First-principles data

rock-salt SrO (Fm-3m, #225) was studied in a model fitted to full electron-phonon transport (PBEsol, on bands fitted to HSE06's, with spin-orbit coupling), where its best power factor with holes, as a mean over directions, by a model fitted to full matrix elements equals 6.8 μW/(cm K²).